Calculated properties

With r2SCAN, we obtain for a rhombohedral MgPtO3(01-12) slab in No. 161 (remark: may be polar) a surface energy of 1.66 J/m².
With r2SCAN, we obtain for monoclinic Li4ScSbO6 in No. 5 an electrons per atom (filled shells, O 2p) of 5.2 and a band centre from the valence band top (filled shells, O 2p) of -1.64 eV.
With r2SCAN, we obtain for Sc2NiB6 in Pbam a shear modulus of 171 GPa, a Young's modulus of 404 GPa, a Poisson ratio of 0.18, a density of 4.30 g/cm³, a hydrostatic bulk modulus of 206 GPa and a universal anisotropy index of 0.29.
Calculations on monoclinic In2P2O7 in No. 14 with the Bethe-Salpeter equation (on r2SCAN's bands) yield a binding energy of the lowest singlet exciton by the Bethe-Salpeter equation of 0.802 eV, a height of the lowest singlet exciton above the lowest triplet of 1298.8 meV, a best-polarised oscillator strength of the first bright exciton of 6.8 per nm³, a total oscillator strength of the first bright exciton of 2.28 per nm³, a separation of the lowest singlet from the first that isn't dark of 39 meV and a height of the first bright exciton above the lowest singlet of 39 meV.
With r2SCAN with HSE06 band edges, we obtain for Li(C) in 4H-SiC (Wyckoff site 2a, x = 0, y = 0, z = 0.19) (remark: further charges may be stable) a zero phonon line (hole capture at charge +1) of 1.61 eV, a relaxation energy (hole capture at charge +1) of 0.59 eV, a mean phonon energy (hole capture at charge +1) of 58 meV, a lower bound on the Huang Rhys factor (hole capture at charge +1) of 10.1, a classical barrier to nonradiative capture (hole capture at charge +1) of 0.45 eV and an emission peak if radiative (hole capture at charge +1) of 1.03 eV.
With r2SCAN+rVV10, we obtain for rhombohedral NaCeSe2 in No. 166 an other spins edge below the valence band top of 1.55 eV and an other spins edge above the conduction band bottom of 0.19 eV.
Calculations on a Co2MnGe(100) contact on PbClF(001) with r2SCAN+rVV10 with HSE06 band edges (remark: this method failed a lab check: a barrier's change between two metals on one substrate) yield an electron barrier of 0.376 eV and a hole barrier of 3.91 eV.
With r2SCAN+rVV10, we obtain for monoclinic Sn3Se4 in No. 12 a density of 5.91 g/cm³, an energy above competing phases of 46 meV/atom, a cohesive energy of 3.45 eV/atom and a states at Fermi level of 0.35 per eV per atom.
With r2SCAN, we obtain for HfZr2Al in P4/mmm (remark: doubtful) a mean Fermi velocity of 2.792 10⁵ m/s.
Calculations on orthorhombic Mg2Pt2In in No. 71 with r2SCAN yield a bulk modulus of 108 GPa.
With r2SCAN, we obtain for orthorhombic Ba6Ti5S15F in No. 20 an energy of formation of -2.12 eV per atom.
Calculations on neutral v(O) (site 1 of 3) in monoclinic AgInSe2O8 in No. 12 (36 atoms per supercell, pure elements as reference) with HSE06 yield a defect formation energy of 1.01 eV.
Calculations on orthorhombic RbNpIrO6 in No. 74 with r2SCAN yield a calculated band gap of 0.07 eV.
With r2SCAN+U, we obtain for orthorhombic Bi2CoSbO8 in No. 65 a bulk modulus of 163 GPa.
Calculations on TaIr3(110) on BAs(110) with r2SCAN+rVV10 (remark: this method failed a lab check: work of separation) yield a work of separation of 3.93 J/m².
With r2SCAN+rVV10 with HSE06 band edges, we obtain for ZrS2(0001) on top of AgCd2GaS4(110) a valence offset (film less substrate) of -0.495 eV and a conduction offset (film less substrate) of -1.05 eV.
Calculations on monoclinic Y6As5F in No. 12 with r2SCAN yield an absorption of a small sphere in water (400 to 700 nm) of 11 μm²/μm³ and an absorption of a small sphere in water (700 to 1350 nm) of 14 μm²/μm³.
Calculations on Ni7Pt in Fm-3m with r2SCAN yield a magnetisation of 0.72 T and a spin polarisation at Fermi level of -73 %.
With a dielectric-dependent hybrid+SOC, we obtain for the CaxPb1−xGeO3 (x = 0.5)/CaHfO3 heterojunction, strained to LaGaO3 (001) a hole barrier from the first layer into the second of 1.116 eV, a calculated first layer's gap of 1.802 eV and a calculated second layer's gap of 6.707 eV.
With HSE06, we obtain for monoclinic SrNi2S4 in No. 11 a calculated band gap of 1.86 eV.
Calculations on triclinic Ca10AlTi8TaSi10O50 in No. 2 with r2SCAN shifted to the HSE06 gap yield an onset of direct absorption at 1 per μm of 4.80 eV, a calculated onset above band gap of 0.26 eV, an onset of direct absorption at 10 per μm of 5.00 eV, a direct absorption at 589 nm of 0.00 per μm and an efficiency of an ideal solar cell 0.5 μm thick by direct absorption of 0.0 %.
Calculations on rhombohedral Cs4MnAs2Cl12 in No. 166 with r2SCAN+U+rVV10 yield an electron mass (in the ab plane) of 0.62 m_e and an electron mass (along c) of 0.95 m_e.
Calculations on an orthorhombic Tb6RhCd5(100) slab in No. 71 with r2SCAN yield a surface energy of 1.03 J/m².
With r2SCAN, we obtain for monoclinic K3VO3S in No. 11 an energy above hull of 0.0 meV/atom, a cohesive energy of 4.51 eV/atom and a density of 2.49 g/cm³.